SrAlSb2 (space group C2/c)
functional: r2SCAN+rVV10
electron effective mass m* along a direction tilted 22° from the reciprocal axis a*: 0.13 m₀
electron effective mass along a direction 7° from [10−1]: 2.2 m₀
electron effective mass along the b axis: 2.5 m₀

Li₃Ag(NO₃)₄ (space group R32)
functional: r²SCAN
electron effective mass in the ab plane: 2.0 m₀
electron effective mass m_e* along the c direction: 8.0 m₀

CsCr(NH3)6(ClO4)2Cl2 (space group R-3)
functional: r2SCAN+U+rVV10
electron effective mass in the ab plane: 12 m₀

C₈H₁₈N₃S₃V (space group P2₁)
functional: r2SCAN+rVV10
electron effective mass along the b axis: 9.4 m₀
electron effective mass at 12° from the normal to the ab plane: 16 m₀

Ag2InGaO4 (space group P-3m1)
functional: r²SCAN
electron effective mass in the ab plane: 0.39 m₀
electron effective mass m_e* along the c direction: 0.26 m₀

CsYIn₂Br₆ (space group R3)
functional: r2SCAN+rVV10
electron effective mass in the ab plane: 1.3 m₀
electron effective mass m_e* along the c direction: 1.1 m₀

NaU₃O₈ (space group P-62m)
functional: r2SCAN+U
electron effective mass in the ab plane: 3.2 m₀

C₁₀H₁₄O₄ (space group C2)
functional: r2SCAN+rVV10
electron mass parallel to the a-axis: 3.6 m₀
electron effective mass along the b axis: 4.0 m₀
effective electron mass along c*: 28 m₀

Na2VSiO4(CO3) (space group P21/m)
functional: r2SCAN+U
electron effective mass along the b axis: 3.9 m₀
electron mass parallel to the a-axis: 7.4 m₀

AcTc₂O₈Br (space group C2/m)
functional: r²SCAN
electron effective mass along the b axis: 1.4 m₀
effective mass of electrons at an angle of 7° to the crystallographic a axis: 1.6 m₀
electron effective mass at 7° from the normal to the ab plane: 4.9 m₀

C₁₆H₁₈Cl₂N₂OZn (space group P-1)
functional: r2SCAN+rVV10
electron effective mass along a direction 10° from [1−10]: 6.0 m₀
electron effective mass along a direction 14° from [110]: 27 m₀

KCoNp2S4 (space group Cmcm)
functional: r²SCAN
electron mass parallel to the a-axis: 0.53 m₀
electron effective mass along the b axis: 1.0 m₀
electron effective mass m_e* along the c direction: 9.0 m₀